r²SCAN gives La₂Ir₂AsPO₂ [P4mm] a formation energy from the elements of -2.12 eV/atom.
r²SCAN predicts that PbGe2SSe2 [Imm2] (at 4 GPa) has a median optical transition energy of 2.385 eV.
r2SCAN+rVV10 with HSE06 band edges predicts that a vacancy on the Mg sublattice (VMg) in ordered Mg₀.₄Cd₀.₆Se [I4̄m2] (growth conditions giving the lowest defect formation energy) has a defect formation energy E^f for a mid-gap Fermi level of 1.87 eV.
r2SCAN+rVV10 gives C₁₆H₁₄MnN₈ [P2₁/c] a C–H nearest-neighbor distance of 1.08 Å, a C–N nearest-neighbor distance of 1.17 Å, a C–C nearest-neighbor distance of 1.38 Å and a Mn–N nearest-neighbor distance of 2.18 Å.
r2SCAN+rVV10 gives Ta2MoSe6 [C2/m] a reflectance at a wavelength of 450 nm of 35 %, a reflectance at a wavelength of 550 nm of 39 %, a reflectance at a wavelength of 633 nm of 35 % and a reflectance at a wavelength of 650 nm of 34 %.
r2SCAN+rVV10 with HSE06 band edges gives Ni vacancy in O1-NiO2 [P-3m1] (remark: further charges may be stable) an emission FWHM at room temperature for hole capture in charge state 0 of 0.25 eV.
r2SCAN+rVV10 with HSE06 band edges predicts that a Cl-on-S substitution (ClS) in ZrS₂ [R3̄m] (Wyckoff site 6c, atomic coordinates 0, 0, 0.21) has a (1+/0) charge transition level above the VBM of 1.62 eV and a (1+/0) charge transition level below the CBM of 0.02 eV.
HSE predicts that the ZrCuSiAs-type LaZnAsO (100) surface [P4/nmm] (top layer LaZnAsO, then LaZnAsO, from the bulk band edges) has a surface electron affinity (EA) of 2.63 eV.
r2SCAN+rVV10 predicts that Sc2SiTe5 [P-1] has a formation energy from the elements of -0.93 eV/atom.
r²SCAN predicts that Ba₃Sc₂Ge₄O₁₄ [C2] has a static relative permittivity of 12.5.
r2SCAN + spin-orbit coupling predicts that holes in ordered InTe₀.₅Se₀.₅ [P6̄m2] (remark: The undoped crystal's own electrons and holes change the coefficient by 10 μV/K or more up to 10¹⁸ per cm³ at 600 K and up to 10¹⁹ at 900 K, and the second set's often at heavier doping and lower temperature too. Those values, of which some even have their sign reversed, hang on the gap, and on giving electrons and holes the same relaxation time. r2SCAN usually makes a gap too narrow. HSE06 gives these bands a gap of 0.59 eV) has a maximum power factor divided by relaxation time at room temperature of 4.0 ×10¹⁰ W/(m K² s) and a maximum power factor divided by relaxation time at 600 K of 8.8 ×10¹⁰ W/(m K² s).
r²SCAN gives Y3Mg3C [Fd-3m] a shear modulus of 34.7 GPa, a modulus of elasticity in tension of 87.6 GPa, a Poisson's ratio of 0.26, a density of 3.58 g/cc, a hydrostatic bulk modulus of 61.3 GPa and a universal elastic anisotropy (A_U) of 0.07.
r2SCAN+rVV10 gives C₁₈H₈B₂N₄S₄ [P1̄] an EFG V_zz (B) of 2.68 ×10²¹ V/m², a η_Q(B) of 0.85, a modulus of the boron nuclear quadrupole coupling e²Qq/h of 2.63 MHz and a B NQR frequency ν_NQR (highest line) of 1.47 MHz.
r²SCAN predicts that amorphous Si0.9Ga0.1O1.42N0.35 on Si (remark: a learned potential made the glass; this method failed its lab check) has a density ρ of the insulating film of 2.592 g/cc and an optical dielectric constant of the insulator of 2.548.
r²SCAN gives the SnB₅O₇F₃ (010) surface [Cmc2₁] (top layer 2 F, then F, from the bulk band edges) a surface ionization potential of 7.95 eV.
r²SCAN predicts that SrNiS₂ [P4/nmm] has an elastic stiffness C11 of 98.9 GPa, an elastic stiffness C12 of 59.3 GPa, an elastic stiffness C13 of 22.4 GPa, an elastic stiffness C33 of 119 GPa, an elastic stiffness C44 of 16.3 GPa and an elastic stiffness C66 of 49.8 GPa.
r2SCAN+DMFT at 600 K with a fixed double counting, paramagnetic predicts that V4MnFe2 [C2/m] (double counting: fixed, bands: r2scan, kelvin: 600) has a paramagnetic DMFT band gap of 0.0 eV, a largest long-lived local moment of the paramagnet along a single axis from dynamical mean-field theory of 0.79 μ_B and a maximum DMFT instantaneous local moment √⟨m_z²⟩ of 2.17 μ_B.
r2SCAN+rVV10 gives C₉H₉N₃O₆RbS₂V [P1̄] an elastic stiffness C24 of -4.5 GPa, an elastic stiffness C25 of -1.6 GPa, an elastic stiffness C26 of 3.5 GPa, an elastic stiffness C34 of -6.3 GPa, an elastic stiffness C35 of 1.8 GPa and an elastic stiffness C36 of 1.4 GPa.
r²SCAN gives ZnGaAl₂ [P6₃/mmc] a reflectance at a wavelength of 450 nm of 90 %, a reflectance at a wavelength of 550 nm of 90 %, a reflectance at a wavelength of 633 nm of 90 % and a reflectance at a wavelength of 650 nm of 90 %.
r²SCAN predicts that Nd₆Pd₁₃Zn₄ [Im3̄m] has a shear modulus of 44.0 GPa, a modulus of elasticity in tension of 117 GPa, a Poisson's ratio of 0.33, a density of 9.39 g/cc, a hydrostatic bulk modulus of 114 GPa and a universal elastic anisotropy (A_U) of 0.31.
r2SCAN+U gives Cr₃Nb₆O₁₁ [P3̄m1] an electronic density of states at the Fermi level N(E_F) of 0.22 per eV per atom.
r²SCAN predicts that Zn₄Ga [C2/m] has a shear modulus of 24.7 GPa, a modulus of elasticity in tension of 66.6 GPa, a Poisson's ratio of 0.35, a density of 7.17 g/cc, a hydrostatic bulk modulus of 63.7 GPa and a universal elastic anisotropy (A_U) of 8.1.
r2SCAN+rVV10 predicts that OsBr₃Cl [Cc] has a distance to the convex hull of 45 meV/atom, a cohesive energy E_c of 3.17 eV/atom, a density of 5.76 g/cc and a spin-orbit-corrected formation energy per atom of -0.308 eV/atom.
HSE06 + spin-orbit coupling predicts that electrons in K2CuP [Cmcm] has a Seebeck coefficient α for a doping density of 1e+18/cm³ at 600 K of -494 μV/K, a Seebeck coefficient α for a doping density of 1e+19/cm³ at 600 K of -299 μV/K and a Seebeck coefficient α for a doping density of 1e+20/cm³ at 600 K of -127 μV/K.
r2SCAN+U+rVV10 predicts that CoSbF₆ [P4/mmm] has a density of 3.57 g/cc, a formation energy with respect to competing phases of 320 meV/atom and a density of states at the Fermi energy of 0.19 per eV per atom.
r²SCAN gives C14 Laves phase TiFe₂ a small-sphere absorption in water over the 400–700 nm range of 12 μm²/μm³ and a small-sphere absorption in water over the 700–1350 nm range of 3.4 μm²/μm³.
r2SCAN+rVV10 predicts that C₁₂H₂₂CdCl₂N₄S₂ [P1̄] has a mean Bader charge on nitrogen atoms of -1.26 e, a mean Bader charge on hydrogen atoms of 0.12 e, a mean Bader charge on cadmium atoms of 1.23 e, a mean Bader charge on carbon atoms of 0.20 e, a mean Bader charge on sulfur atoms of 0.16 e and a mean Bader charge on chlorine atoms of -0.71 e.
r²SCAN gives Ba2PtZn [Amm2] a reflectance at a wavelength of 450 nm of 39 %, a reflectance at a wavelength of 550 nm of 43 %, a reflectance at a wavelength of 633 nm of 57 % and a reflectance at a wavelength of 650 nm of 57 %.
r²SCAN predicts that GaAl₂Bi₃ [P3m1] (in the unit cell of GaAl₂Sb₃) has a ⟨d_NN⟩ of 2.669 Å and an avg. NN distance at the Bi site (4 neighbors) of 2.671 Å.
r²SCAN gives In₈Ga [I4/mmm] an ε_2 at 0.5 eV excluding the intraband (Drude) term of 80, an ε_2 at 0.75 eV excluding the intraband (Drude) term of 38, an ε_2 at 1 eV excluding the intraband (Drude) term of 27, an ε_2 at 1.25 eV excluding the intraband (Drude) term of 29, an ε_2 at 1.5 eV excluding the intraband (Drude) term of 42 and an ε_2 at 2 eV excluding the intraband (Drude) term of 15.
r2SCAN with HSE06 band edges predicts that V on Al's site in zinc-blende AlAs [F-43m] has a (1+/0) charge transition level above the VBM of 0.14 eV, a (1+/0) charge transition level below the CBM of 1.95 eV, a (0/1−) charge transition level above the VBM of 1.84 eV and a (0/1−) charge transition level below the CBM of 0.25 eV.
r²SCAN gives CrMnRu4Ga2 [P4/mmm] an electronic density of states at the Fermi level N(E_F) of 0.74 per eV per atom.